Computed values

Formula; Symmetry; Case; Method; Result
tetragonal CuAgHgSiTe₄; I4̄, No. 82; -; HSE06; volume 29.9 Å³/atom
triclinic cupric tungstate; P1̄, No. 2; neutral oxygen vacancy, O-rich chemical potentials, position 2i, (x, y, z) = (0.28, 0.95, 0.91); r2SCAN; formation energy before geometry optimization 4.81 eV